compound, space group, theory, result
Y₃Ge₆N₁₁, P4bm, r2SCAN meta-GGA, minimum Ge–N interatomic distance 1.78 Å; minimum Y–N interatomic distance 2.31 Å
Fr₄Ag₃F₁₀, I4/mmm, r2SCAN meta-GGA, minimum Ag–F interatomic distance 2.13 Å; minimum Fr–F interatomic distance 3.10 Å
MnRh₂TeO₈, P2/m, r2SCAN+U, minimum Mn–O interatomic distance 1.93 Å; minimum Te–O interatomic distance 1.93 Å; minimum Rh–O interatomic distance 1.98 Å
Ni₈In₂As, P4/mmm, r2SCAN meta-GGA, minimum Ni–As interatomic distance 2.31 Å; nearest-neighbour Ni–Ni distance 2.58 Å; minimum Ni–In interatomic distance 2.62 Å